When electron transport in barium yttrium copper sulfide BaYCuS3 (space group Cmcm) is calculated with HSE06+SOC, the Seebeck coefficient at 300 K and a carrier concentration of 1e+18 cm⁻³ is -425 uV/K, the Seebeck coefficient at 300 K and a carrier concentration of 1e+19 cm⁻³ is -232 uV/K and the Seebeck coefficient at 300 K and a carrier concentration of 1e+20 cm⁻³ is -80 uV/K.
When hole carriers in thortveitite (Sc2Si2O7) is calculated with HSE06+SOC, the Seebeck coefficient at 300 K and a carrier concentration of 1e+18 cm⁻³ is 703 uV/K, the Seebeck coefficient at 300 K and a carrier concentration of 1e+19 cm⁻³ is 505 uV/K, the Seebeck coefficient at 300 K and a carrier concentration of 1e+20 cm⁻³ is 311 uV/K and the Seebeck coefficient at 300 K and a carrier concentration of 1e+21 cm⁻³ is 144 uV/K.
When hole carriers in barium sulfide BaS2 (space group C2/c) is calculated with r2SCAN+SOC, the Seebeck coefficient at 300 K and a carrier concentration of 1e+18 cm⁻³ is 681 uV/K, the Seebeck coefficient at 300 K and a carrier concentration of 1e+19 cm⁻³ is 483 uV/K, the Seebeck coefficient at 300 K and a carrier concentration of 1e+20 cm⁻³ is 288 uV/K and the Seebeck coefficient at 300 K and a carrier concentration of 1e+21 cm⁻³ is 116 uV/K.
We ran HSE on electrons in TbRhSi3 (space group I4mm) and found that its Seebeck coefficient at 300 K and a carrier concentration of 1e+18 cm⁻³ is 2 uV/K, its Seebeck coefficient at 300 K and a carrier concentration of 1e+19 cm⁻³ is 2 uV/K, its Seebeck coefficient at 300 K and a carrier concentration of 1e+20 cm⁻³ is 2 uV/K and its Seebeck coefficient at 300 K and a carrier concentration of 1e+21 cm⁻³ is 3 uV/K.
We ran r2SCAN+SOC on holes in Ca2Mg2As2O (space group I4/mmm) and found that its Seebeck coefficient at 300 K and a carrier concentration of 1e+18 cm⁻³ is 506 uV/K, its Seebeck coefficient at 300 K and a carrier concentration of 1e+19 cm⁻³ is 313 uV/K, its Seebeck coefficient at 300 K and a carrier concentration of 1e+20 cm⁻³ is 151 uV/K and its Seebeck coefficient at 300 K and a carrier concentration of 1e+21 cm⁻³ is 65 uV/K.
We ran r2SCAN+SOC on electron transport in Zn2SnGeN4 (space group I-4) and found that its Seebeck coefficient at 300 K and a carrier concentration of 1e+18 cm⁻³ is -235 uV/K, its Seebeck coefficient at 300 K and a carrier concentration of 1e+19 cm⁻³ is -84 uV/K and its Seebeck coefficient at 300 K and a carrier concentration of 1e+20 cm⁻³ is -24 uV/K.
When electron transport in magnesium cadmium zinc oxide Mg14CdZnO16 (space group Pmmm) is calculated with r2SCAN+SOC, the Seebeck coefficient at 300 K and a carrier concentration of 1e+18 cm⁻³ is -362 uV/K, the Seebeck coefficient at 300 K and a carrier concentration of 1e+19 cm⁻³ is -176 uV/K and the Seebeck coefficient at 300 K and a carrier concentration of 1e+20 cm⁻³ is -51 uV/K.
When electron transport in PbVO3Cl (space group Pnma) is calculated with HSE06+SOC, the Seebeck coefficient at 300 K and a carrier concentration of 1e+18 cm⁻³ is -673 uV/K, the Seebeck coefficient at 300 K and a carrier concentration of 1e+19 cm⁻³ is -475 uV/K, the Seebeck coefficient at 300 K and a carrier concentration of 1e+20 cm⁻³ is -276 uV/K and the Seebeck coefficient at 300 K and a carrier concentration of 1e+21 cm⁻³ is -85 uV/K.
We ran r2SCAN+SOC on electron transport in Hg2CdTe2Se (space group Cmc21) (remark: The undoped crystal's own electrons and holes change the coefficient by 10 μV/K or more up to 10¹⁸ per cm³ at 300 K, up to 10¹⁸ at 600 K and up to 10¹⁹ at 900 K, and the second set's often at heavier doping and lower temperature too. Those values hang on the gap, and on giving electrons and holes the same relaxation time. r2SCAN can close a real gap. HSE06 gives these bands a gap of 0.25 eV) and found that its Seebeck coefficient at 300 K and a carrier concentration of 1e+18 cm⁻³ is -80 uV/K and its Seebeck coefficient at 300 K and a carrier concentration of 1e+19 cm⁻³ is -40 uV/K.
When electron transport in MoAl3 intermetallic (space group C2/m) is calculated with r2SCAN+SOC (remark: The undoped crystal's own electrons and holes change the coefficient by 10 μV/K or more up to 10¹⁹ per cm³ at 300 K, up to 10²⁰ at 600 K and up to 10²⁰ at 900 K, and the second set's often at heavier doping and lower temperature too. Those values hang on the overlap, and on giving electrons and holes the same relaxation time. HSE06 gives these bands a gap of 0.09 eV), the Seebeck coefficient at 300 K and a carrier concentration of 1e+18 cm⁻³ is -18 uV/K, the Seebeck coefficient at 300 K and a carrier concentration of 1e+19 cm⁻³ is -31 uV/K, the Seebeck coefficient at 300 K and a carrier concentration of 1e+20 cm⁻³ is -58 uV/K and the Seebeck coefficient at 300 K and a carrier concentration of 1e+21 cm⁻³ is -48 uV/K.
When electron transport in Ca4AsNSe (space group I4mm) is calculated with HSE06+SOC, the Seebeck coefficient at 300 K and a carrier concentration of 1e+18 cm⁻³ is -385 uV/K, the Seebeck coefficient at 300 K and a carrier concentration of 1e+19 cm⁻³ is -197 uV/K and the Seebeck coefficient at 300 K and a carrier concentration of 1e+20 cm⁻³ is -62 uV/K.
When electrons in K2PdCl4 (space group P4/mmm) is calculated with HSE06+SOC, the Seebeck coefficient at 300 K and a carrier concentration of 1e+18 cm⁻³ is -546 uV/K, the Seebeck coefficient at 300 K and a carrier concentration of 1e+19 cm⁻³ is -349 uV/K, the Seebeck coefficient at 300 K and a carrier concentration of 1e+20 cm⁻³ is -168 uV/K and the Seebeck coefficient at 300 K and a carrier concentration of 1e+21 cm⁻³ is -50 uV/K.
When hole carriers in barium titanium oxide BaTi5O11 (space group P21/c) is calculated with r2SCAN+SOC, the Seebeck coefficient at 300 K and a carrier concentration of 1e+18 cm⁻³ is 640 uV/K, the Seebeck coefficient at 300 K and a carrier concentration of 1e+19 cm⁻³ is 442 uV/K and the Seebeck coefficient at 300 K and a carrier concentration of 1e+20 cm⁻³ is 250 uV/K.
When electron transport in BaZn2(BO3)2 (space group P212121) is calculated with HSE06+SOC, the Seebeck coefficient at 300 K and a carrier concentration of 1e+18 cm⁻³ is -397 uV/K, the Seebeck coefficient at 300 K and a carrier concentration of 1e+19 cm⁻³ is -207 uV/K and the Seebeck coefficient at 300 K and a carrier concentration of 1e+20 cm⁻³ is -64 uV/K.
We ran r2SCAN+SOC on hole carriers in zinc-blende CdS and found that its Seebeck coefficient at 300 K and a carrier concentration of 1e+18 cm⁻³ is 598 uV/K, its Seebeck coefficient at 300 K and a carrier concentration of 1e+19 cm⁻³ is 401 uV/K, its Seebeck coefficient at 300 K and a carrier concentration of 1e+20 cm⁻³ is 215 uV/K and its Seebeck coefficient at 300 K and a carrier concentration of 1e+21 cm⁻³ is 71 uV/K.
When electron transport in rubidium copper tantalum sulfide Rb2CuTaS4 (space group Fddd) is calculated with HSE06+SOC, the Seebeck coefficient at 300 K and a carrier concentration of 1e+18 cm⁻³ is -690 uV/K, the Seebeck coefficient at 300 K and a carrier concentration of 1e+19 cm⁻³ is -492 uV/K, the Seebeck coefficient at 300 K and a carrier concentration of 1e+20 cm⁻³ is -292 uV/K and the Seebeck coefficient at 300 K and a carrier concentration of 1e+21 cm⁻³ is -91 uV/K.
We ran HSE06+SOC on hole carriers in copper tantalum oxide CuTaO3 (space group C2/m) (remark: The holes are so heavy that they may hop rather than move in bands, which the calculation assumes) and found that its Seebeck coefficient at 300 K and a carrier concentration of 1e+18 cm⁻³ is 773 uV/K, its Seebeck coefficient at 300 K and a carrier concentration of 1e+19 cm⁻³ is 574 uV/K, its Seebeck coefficient at 300 K and a carrier concentration of 1e+20 cm⁻³ is 376 uV/K and its Seebeck coefficient at 300 K and a carrier concentration of 1e+21 cm⁻³ is 172 uV/K.
When holes in BaAl(BO3)F2 (space group P63/m) is calculated with r2SCAN+SOC (remark: The holes are so heavy that they may hop rather than move in bands, which the calculation assumes), the Seebeck coefficient at 300 K and a carrier concentration of 1e+18 cm⁻³ is 811 uV/K, the Seebeck coefficient at 300 K and a carrier concentration of 1e+19 cm⁻³ is 612 uV/K, the Seebeck coefficient at 300 K and a carrier concentration of 1e+20 cm⁻³ is 414 uV/K and the Seebeck coefficient at 300 K and a carrier concentration of 1e+21 cm⁻³ is 213 uV/K.
We ran r2SCAN+SOC on electron transport in indium molybdenum telluride InMo3Te3 (space group P63/m) (remark: The undoped crystal's own electrons and holes change the coefficient by 10 μV/K or more up to 10²⁰ per cm³ at 300 K, up to 10²¹ at 600 K and up to 10²¹ at 900 K, and the second set's often at heavier doping and lower temperature too. Those values, of which some even have their sign reversed, hang on the overlap, and on giving electrons and holes the same relaxation time. r2SCAN can close a real gap) and found that its Seebeck coefficient at 300 K and a carrier concentration of 1e+18 cm⁻³ is 22 uV/K, its Seebeck coefficient at 300 K and a carrier concentration of 1e+19 cm⁻³ is 20 uV/K, its Seebeck coefficient at 300 K and a carrier concentration of 1e+20 cm⁻³ is -17 uV/K and its Seebeck coefficient at 300 K and a carrier concentration of 1e+21 cm⁻³ is -2 uV/K.
We ran HSE06+SOC on electron transport in BaAsSe2 (space group C2) and found that its Seebeck coefficient at 300 K and a carrier concentration of 1e+18 cm⁻³ is -457 uV/K, its Seebeck coefficient at 300 K and a carrier concentration of 1e+19 cm⁻³ is -264 uV/K, its Seebeck coefficient at 300 K and a carrier concentration of 1e+20 cm⁻³ is -102 uV/K and its Seebeck coefficient at 300 K and a carrier concentration of 1e+21 cm⁻³ is -31 uV/K.
We ran r2SCAN+SOC on electrons in La3SbS6 (space group Cmc21) and found that its Seebeck coefficient at 300 K and a carrier concentration of 1e+18 cm⁻³ is -583 uV/K, its Seebeck coefficient at 300 K and a carrier concentration of 1e+19 cm⁻³ is -386 uV/K and its Seebeck coefficient at 300 K and a carrier concentration of 1e+20 cm⁻³ is -195 uV/K.
When holes in Pd(SO4)2 (space group C2/m) is calculated with r2SCAN+SOC (remark: The undoped crystal's own electrons and holes change the coefficient by 10 μV/K or more up to 10¹⁸ per cm³ at 900 K, and the second set's often at heavier doping and lower temperature too. Those values hang on the gap, and on giving electrons and holes the same relaxation time. r2SCAN usually makes a gap too narrow. HSE06 gives these bands a gap of 2.83 eV; The holes are so heavy that they may hop rather than move in bands, which the calculation assumes), the Seebeck coefficient at 300 K and a carrier concentration of 1e+18 cm⁻³ is 801 uV/K, the Seebeck coefficient at 300 K and a carrier concentration of 1e+19 cm⁻³ is 603 uV/K, the Seebeck coefficient at 300 K and a carrier concentration of 1e+20 cm⁻³ is 404 uV/K and the Seebeck coefficient at 300 K and a carrier concentration of 1e+21 cm⁻³ is 201 uV/K.
We ran r2SCAN+SOC on hole carriers in copper indium gallium telluride Cu2InGaTe4 (space group I-4) (remark: The undoped crystal's own electrons and holes change the coefficient by 10 μV/K or more up to 10¹⁸ per cm³ at 600 K and up to 10¹⁹ at 900 K, and the second set's often at heavier doping and lower temperature too. Those values, of which some even have their sign reversed, hang on the gap, and on giving electrons and holes the same relaxation time. r2SCAN usually makes a gap too narrow. HSE06 gives these bands a gap of 1.00 eV) and found that its Seebeck coefficient at 300 K and a carrier concentration of 1e+18 cm⁻³ is 439 uV/K, its Seebeck coefficient at 300 K and a carrier concentration of 1e+19 cm⁻³ is 248 uV/K, its Seebeck coefficient at 300 K and a carrier concentration of 1e+20 cm⁻³ is 93 uV/K and its Seebeck coefficient at 300 K and a carrier concentration of 1e+21 cm⁻³ is 34 uV/K.
We ran r2SCAN+SOC on electron transport in CaHf(BO3)2 (space group R-3) and found that its Seebeck coefficient at 300 K and a carrier concentration of 1e+18 cm⁻³ is -658 uV/K, its Seebeck coefficient at 300 K and a carrier concentration of 1e+19 cm⁻³ is -460 uV/K, its Seebeck coefficient at 300 K and a carrier concentration of 1e+20 cm⁻³ is -266 uV/K and its Seebeck coefficient at 300 K and a carrier concentration of 1e+21 cm⁻³ is -101 uV/K.